* stannous oxide in Cmc21: rev-vdW-DF2 volume of the unit cell (16 atoms) 288.0 Å³, volume per atom 18.00 Å³
* Ga9Pd2Yb3 in Immm: DFT-r2SCAN volume of the unit cell (Z = 2) 501.5 Å³
* B2 TiPt in Pm-3m: HSE12 volume of the unit cell (Z = 1) 31.32 Å³
* MgSn2O5 in P-1: DFT-HSE06 volume of the unit cell 188.6 Å³, number of formula units Z 2
* BaPbTi2O6 in Fm-3m: MACE-MPA-0+D3(BJ) (machine-learned potential) volume of the unit cell (Z = 4) 503.9 Å³, volume per atom 12.60 Å³
* Be15Al4O21 in P31m: DFT-r2SCAN volume of the unit cell (40 atoms) 296.0 Å³
* CaSe in Pm-3m: DFT-r2SCAN volume of the unit cell (Z = 1) 48.17 Å³, volume per atom 24.08 Å³
* Al20MgLi2 in I4mm: DFT-r2SCAN volume of the unit cell (46 atoms) 749.3 Å³
* Al8Cu4Yb in I4/mmm: DFT-r2SCAN volume of the unit cell (26 atoms) 387.1 Å³, volume per atom 14.89 Å³
* ZrPtS2Se2 in P-3m1: PBE+D3(BJ) volume of the unit cell 251.9 Å³, number of atoms in the cell 12
* WTaN2 in Pmm2: MACE-MPA-0 (machine-learned potential) volume of the unit cell (Z = 1) 41.27 Å³
* Mn2CsSbBr2 in Cmcm: DFT-r2SCAN volume of the unit cell (24 atoms) 837.4 Å³
* ScCe2LiS5 in Cmc21: DFT-r2SCAN volume of the unit cell 756.0 Å³, number of formula units Z 4
* CuCNSe in Cmc21: PET-OMAD-S (machine-learned potential) volume of the unit cell (16 atoms) 305.9 Å³, volume per atom 19.12 Å³
* ScRbO2 in P63/mmc: r2SCAN+rVV10 volume of the unit cell 115.6 Å³, number of atoms in the cell 8
* Rb2IF7 in C2/c: DFT-r2SCAN volume of the unit cell 679.6 Å³, number of atoms in the cell 40
* copper monoselenide in F-43m: r2SCAN+rVV10 volume of the unit cell 158.8 Å³, number of formula units Z 4
* GaSeCl in P21/m: rVV10 volume of the unit cell 157.3 Å³, number of formula units Z 2
* Mo2WNb2 in R-3m: DFT-PBEsol volume of the unit cell (hexagonal axes, 15 atoms) 242.4 Å³
* ZrTa2PdZn2 in I4mm: vdW-DF2 volume of the unit cell (24 atoms) 440.7 Å³, volume per atom 18.36 Å³
* GaAlMg2Li2O6 in C2: DFT-r2SCAN volume of the unit cell 205.3 Å³, number of formula units Z 2
* CdZn2Hg3S3Se3 in P31m: DFT-PBEsol volume of the unit cell (Z = 1) 296.4 Å³, volume per atom 24.70 Å³
* GaAl2P2Sb in Imm2: DFT-PBEsol volume of the unit cell 275.5 Å³, number of atoms in the cell 12
* AgZr4Mg in P4/mmm: EAM (force field) volume of the unit cell (Z = 1) 131.7 Å³
* Nb3Ta2HfN6 in Pm: DFT-PBEsol volume of the unit cell (Z = 1) 127.0 Å³, volume per atom 10.59 Å³
* WNbS4 in P-6m2: rVV10 volume of the unit cell 115.8 Å³, number of atoms in the cell 6, volume per atom 19.30 Å³
* AlInSb2 in P3m1: DFT-PBEsol volume of the unit cell 127.4 Å³, number of formula units Z 1
* Pt3Fe5 in C2/m: DFT-r2SCAN volume of the unit cell (16 atoms) 216.8 Å³, volume per atom 13.55 Å³
* Cd2TeS in P-4m2: HSE06+D3 volume of the unit cell 114.8 Å³, number of formula units Z 1, volume per atom 28.71 Å³
* CuPt3 in I4/mmm: DFT-HSE06 volume of the unit cell 115.4 Å³, number of atoms in the cell 8
* PdCuSn2 in Fm-3m: DFT (LDA) volume of the unit cell 282.5 Å³, number of atoms in the cell 16
* MnP-type WP in Pnma: DFT-r2SCAN volume of the unit cell 116.3 Å³, number of formula units Z 4